| crystal | space group | system | theory | remark | charge state stable across the entire band gap [e] |
|---|---|---|---|---|---|
| diamond cubic Si | Fd-3m | Sb on Si's site next to interstitial Ni | HSE | shallow levels aren't counted | 1 |
| cuprite (dicopper oxide) | - | substitutional Mg impurity at the Cu site next to a Cu-site vacancy | HSE | shallow levels aren't counted | 0 |
| zinc-blende GaP | F-43m | interstitial H next to interstitial H | HSE | shallow levels aren't counted | 0 |
| CuAu-I ordered In0.5Ga0.5As | No. 115 | As-site vacancy, ordered alloy phase | HSE | shallow levels aren't counted | 1 |